r2SCAN meta-GGA run on LaPd₃S₄ (Pm-3n, cubic) finished: volume-normalised absorption cross-section of a small spherical particle in water over 400–700 nm = 16 μm²/μm³, volume-normalised absorption cross-section of a small spherical particle in water over 700–1350 nm = 4.8 μm²/μm³